DFT results

* potassium barium chromium chloride KBa<sub>2</sub>CrCl<sub>8</sub> (P-1): r²SCAN+U+rVV10 electron density-of-states effective mass 15 m_e, N<sub>C</sub> (300 K) 1.5e+21 cm^-3, splitting between the lowest CB and the next like-spin CB 0.15 eV, m<sub>h</sub>* 17 m_e, valence band DOS mass 12 m_e, valence band effective density of states N<sub>v</sub> at 300 K 1.1e+21 cm^-3
* AlGa<sub>5</sub>P<sub>2</sub>As<sub>4</sub> (R3), uniaxially strained by +1.2% along [1-100]: DFT (PBEsol) lowest zone-center optical phonon frequency (negative if imaginary) 60.84 cm^-1
* diamond-cubic Ge (Fd-3m), Ga on Ge's site next to S on Ge's site: HSE06 hybrid DFT magnetic moment (q = +1) 0 μB, magnetic moment (q = 0) 1 μB, magnetic moment (q = -1) 0 μB
* Pm-3m NdCd(110) on P213 FeSi(110): r²SCAN+rVV10 with HSE06 band edges (remark: this method failed a lab check: a barrier's change between two metals on one substrate; 4f levels left out) Schottky barrier Φ<sub>n</sub> 0.797 eV, Schottky barrier Φ<sub>p</sub> 0.659 eV
* Ta(110) on BeO(10−10) (wurtzite structure): r²SCAN+rVV10 (remark: this method failed a lab check: a work of adhesion's change between two substrates) ideal work of separation (W<sub>sep</sub>) 1.05 J/m^2, work of adhesion (capped at twice the metal surface energy) 1.05 J/m^2, equilibrium contact angle 129 degrees
* Rb2Li2SiO4 (P-1), Rb on Li's site, site 2i at 0.2 0.59 0.42: r²SCAN with HSE06 band edges zero-phonon line (ZPL) for electron capture at q = +1 4.45 eV, Franck–Condon shift for electron capture at charge +1 1.46 eV, average phonon energy for electron capture in charge state +1 62 meV, classical ΔE<sub>b</sub> for nonradiative electron capture at charge +1 1.52 eV, E<sub>em</sub> (radiative e⁻ capture, initial charge +1) 2.99 eV, PL band width W(300 K) for electron capture by the +1 state 0.78 eV
* Mo-Ni-Cu-Tl compound MoNi<sub>4</sub>Cu<sub>2</sub>Tl (I-4m2): r2SCAN meta-GGA formation energy 0.06 eV/atom
* potassium uranium titanium sulfide K<sub>4</sub>U<sub>3</sub>TiS<sub>8</sub> (R-3m): r²SCAN+rVV10 formation energy -1.73 eV/atom
* Sc4P3S (Cmmm): DFT (PBEsol) lowest zone-center optical phonon frequency (negative if imaginary) 147.8 cm^-1
* rubidium magnesium thallium fluoride RbMgTlF<sub>4</sub> (I4mm), +2.4% biaxial strain in (001), no Poisson relaxation: DFT (PBEsol) lowest zone-center optical phonon frequency (negative if imaginary) 37.96 cm^-1, one-third of the trace of the high-frequency dielectric tensor 2.700, direction-averaged n(0) 1.643, refractive index difference n<sub>e</sub> − n<sub>o</sub> -0.055
* InGaSb<sub>2</sub> (100) [P-4m2] [zincblende (110)] covered by SnO (001) [P4/nmm]: r²SCAN+rVV10 with HSE06 band edges ΔE<sub>v</sub> (SnO relative to InGaSb<sub>2</sub>) 0.0528 eV, ΔE<sub>c</sub> (SnO relative to InGaSb<sub>2</sub>) 0.182 eV
* sodium erbium fluoride NaErF<sub>4</sub> (I4<sub>1</sub>/amd): DD-r²SCANH (remark: 4f levels left out) calculated energy band gap 12.68 eV